Ca8Ga2Al (space group No. 71)
functional: DFT-r2SCAN
V_zz at the Ga nucleus: 3.41 ×10²¹ V/m²
asymmetry parameter of the electric field gradient at Ga: 0.98
Ga quadrupolar coupling constant C_Q (absolute value): 14.1 MHz
highest zero-field quadrupole resonance frequency of the Ga nuclei: 8.09 MHz
V_zz at the Al nucleus: -0.50 ×10²¹ V/m²
asymmetry parameter of the electric field gradient at Al: 0.58

NaTl2HgCl5 (space group No. 36)
functional: r2SCAN+rVV10
V_zz at the Na nucleus: -1.05 ×10²¹ V/m²
asymmetry parameter of the electric field gradient at Na: 0.99
Na quadrupolar coupling constant C_Q (absolute value): 2.63 MHz
highest zero-field quadrupole resonance frequency of the Na nuclei: 1.52 MHz

La2Cu2GeSi (space group No. 187)
functional: DFT-r2SCAN
V_zz at the La nucleus: -3.58 ×10²¹ V/m²
asymmetry parameter of the electric field gradient at La: 0.00
La quadrupolar coupling constant C_Q (absolute value): 17.8 MHz
highest zero-field quadrupole resonance frequency of the La nuclei: 3.82 MHz
V_zz at the Ge nucleus: -2.16 ×10²¹ V/m²
asymmetry parameter of the electric field gradient at Ge: 0.00

BaIr2Zn (space group R3m)
functional: DFT-r2SCAN
V_zz at the Ba nucleus: -18.7 ×10²¹ V/m²
asymmetry parameter of the electric field gradient at Ba: 0.00
Ba quadrupolar coupling constant C_Q (absolute value): 107 MHz
highest zero-field quadrupole resonance frequency of the Ba nuclei: 53.3 MHz
V_zz at the Zn nucleus: 12.5 ×10²¹ V/m²
asymmetry parameter of the electric field gradient at Zn: 0.00

Cs2NaAs7 (space group No. 14)
functional: r2SCAN+rVV10
V_zz at the Na nucleus: 0.83 ×10²¹ V/m²
asymmetry parameter of the electric field gradient at Na: 0.40
Na quadrupolar coupling constant C_Q (absolute value): 2.07 MHz
highest zero-field quadrupole resonance frequency of the Na nuclei: 1.07 MHz

ZrRuC (space group No. 189)
functional: DFT-r2SCAN
V_zz at the Zr nucleus: -1.42 ×10²¹ V/m²
asymmetry parameter of the electric field gradient at Zr: 0.43
Zr quadrupolar coupling constant C_Q (absolute value): 6.04 MHz
highest zero-field quadrupole resonance frequency of the Zr nuclei: 1.75 MHz
V_zz at the Ru nucleus: 1.58 ×10²¹ V/m²
asymmetry parameter of the electric field gradient at Ru: 0.57

Ba2YbTaO6 (space group Fm-3m)
functional: DFT-r2SCAN
V_zz at the Ba nucleus: -0.17 ×10²¹ V/m²
asymmetry parameter of the electric field gradient at Ba: 0.00
Ba quadrupolar coupling constant C_Q (absolute value): 0.970 MHz
highest zero-field quadrupole resonance frequency of the Ba nuclei: 0.485 MHz
V_zz at the Ta nucleus: -0.64 ×10²¹ V/m²
asymmetry parameter of the electric field gradient at Ta: 0.00

LiSrN (space group Pnma)
functional: DFT-r2SCAN
V_zz at the Li nucleus: 0.41 ×10²¹ V/m²
asymmetry parameter of the electric field gradient at Li: 0.08
Li quadrupolar coupling constant C_Q (absolute value): 0.399 MHz
highest zero-field quadrupole resonance frequency of the Li nuclei: 0.200 MHz
V_zz at the Sr nucleus: -7.95 ×10²¹ V/m²
asymmetry parameter of the electric field gradient at Sr: 0.39